Computed values

Compound	Symmetry	Functional	DOS at EF [per eV per atom]
Sc4Ir2ZnGa	R-3m, #166	DFT (r2SCAN)	0.43
MgNbPtCu	F-43m, #216	DFT (r2SCAN)	0.22
TiV2Ir5	Pbam	DFT (r2SCAN)	0.68
BaPt2Sb2	C2/m, #12	DFT (r2SCAN)	0.50
CaRuAsF	P4/nmm, #129	DFT (r2SCAN)	0.22
ScMg3Pd2	Fd-3m, #227	DFT (r2SCAN)	0.66
SbN2Se2	C2/m	r2SCAN+rVV10	0.47
Li2Mg8Ni	C2/m, #12	DFT (r2SCAN)	0.34